First-principles data

La2Ti2O7 in Cmc21 was studied in r²SCAN (remark: signs depend on the cell's orientation), where its EO coefficient r33 equals -16.7 pm/V, its EO coefficient r51 equals -16.1 pm/V, its EO coefficient r13 equals -11.9 pm/V, its EO coefficient r23 equals -3.63 pm/V and its EO coefficient r42 equals 2.41 pm/V.